r²SCAN predicts that Hf$_4$AgCu (P4/mmm) has a cell volume V (6 atoms) of 116.9 Å³.

r²SCAN gives Rb4AmF10 (C2/m) a unit-cell volume of 590.1 Å³ and a number of atoms in the cell of 30.

r²SCAN predicts that Ni$_5$Si$_2$Te$_8$ (R$\bar{3}$m) has a unit cell volume (hexagonal axes) of 964.8 Å³, a number of atoms in the cell of 45 and a volume per atom of 21.44 Å³.

HSE gives TaNbPd$_4$ (C2/m) a cell volume of 185.7 Å³ and a number of formula units Z of 2.

PET-MAD-S 1.6 (machine-learned potential) predicts that KHfPBr2 (P-6m2) has a unit cell volume of 154.0 Å³, a number of formula units Z of 1 and a volume per atom of 30.80 Å³.

MACE-MPA-0 (machine-learned potential) predicts that Ru2Sb3 (R-3c) has a volume of the unit cell (hexagonal axes, Z = 6) of 657.6 Å³.

r²SCAN predicts that ZnCd$_3$SSe$_2$Te (Amm2) has a volume of the unit cell of 445.2 Å³ and a number of formula units Z of 2.

r²SCAN predicts that BiZn24Ga23O24N24 (Cm) has a cell volume V of 2269 Å³ and a number of atoms in the cell of 192.

GGA-PBEsol gives In$_5$AsSb$_4$ (I$\bar{4}$m2) a cell volume V of 667.1 Å³ and a number of formula units Z of 2.

SevenNet-0 (machine-learned potential) predicts that Be$_3$PAs (Pmm2) has a cell volume V of 68.91 Å³ and a number of atoms in the cell of 5.

GGA-PBEsol gives defect chalcopyrite ZnGa$_2$S$_4$ a cell volume (Z = 2) of 288.8 Å³.

MACE-MPA-0+D3(BJ) (machine-learned potential) predicts that CsLaZr$_2$O$_6$ (Amm2) has a volume of the unit cell of 298.7 Å³ and a number of atoms in the cell of 20.

LDA predicts that chalcopyrite ZnGeAs$_2$ has a unit cell volume (Z = 4) of 348.3 Å³.

r²SCAN predicts that TiV$_2$TaSi$_4$ (Pmm2) has a unit cell volume (Z = 1) of 113.7 Å³.

N12 predicts that NiGaSn (F-43m) has a volume of the unit cell of 203.8 Å³, a number of atoms in the cell of 12 and a volume per atom of 16.98 Å³.

r²SCAN gives La3Cu (Pnma) a unit-cell volume (16 atoms) of 503.7 Å³.

MACE-MPA-0 (machine-learned potential) gives TiTa$_3$C$_2$P$_2$ (P3m1) a unit cell volume (8 atoms) of 104.8 Å³.

r²SCAN gives CuGa2 (Fm-3m) a unit cell volume of 190.1 Å³, a number of formula units Z of 4 and a volume per atom of 15.84 Å³.

r²SCAN gives Au2Cu2O3 (I41/amd) a volume of the unit cell (28 atoms) of 374.6 Å³ and a volume per atom of 13.38 Å³.

SOGGA11 predicts that Ag2Se (Pn-3m) has a unit-cell volume of 221.5 Å³ and a number of atoms in the cell of 6.

r2SCANh gives β-SiC a cell volume of 82.24 Å³ and a number of atoms in the cell of 8.

PET-OMat-S (machine-learned potential) predicts that VCoGe (F$\bar{4}$3m) has a unit-cell volume of 167.7 Å³ and a number of atoms in the cell of 12.

r²SCAN predicts that Ta$_2$TcO$_7$ (I$\bar{4}$m2) has a unit cell volume (Z = 2) of 267.6 Å³.

r²SCAN gives AsSe$_2$ (C2/m) a unit cell volume of 301.0 Å³, a number of formula units Z of 4 and a volume per atom of 25.08 Å³.